Ce2TiAlO6 (space group R-3)
functional: GGA-PBEsol
remark: another spin order may be lower
magnetic moment: 3.0 μB per formula unit

NiTa2Cl12 (space group P-1)
functional: LDA+U
remark: another spin order may be lower
total spin moment per formula unit: 2.00 μB

Mn3Be (space group Pm-3n)
functional: GGA-PBE
net magnetic moment: 0.00 μB/formula unit

TlNbO4 (space group P2/c)
functional: HSE
magnetic moment: 0.00 μB per formula unit

TiMnAuP (space group P4/mmm)
functional: r²SCAN+rVV10
remark: the magnetic order is undecided
net moment: 2.01 μB/formula unit

TbCo2Ge2 (space group I4/mmm)
functional: r²SCAN
remark: 4f moments left out
magnetic moment per formula unit: 0.00 μB

CuBeP (space group F-43m)
functional: HSE
magnetic moment: 0.00 μB per formula unit

Li4NpO5 (space group I4/m)
functional: HSE
remark: other calculations of this phase find no net moment
magnetic moment: 1.0 μB per formula unit

EuRuCdH6 (space group F-43m)
functional: r²SCAN
magnetic moment: 7.00 μB per formula unit

Mn2PBr (space group P3m1)
functional: LDA
remark: doubtful: the cell isn't fully relaxed
magnetic moment per formula unit: 0.21 μB

UBi2 (space group P4/nmm)
functional: r²SCAN
remark: not the ground state
total magnetic moment: 2.16 μB per formula unit

VSnO4 (space group I4_1md)
functional: BEEF-vdW
remark: other calculations of this phase find no net moment
net moment: 1.00 μB/formula unit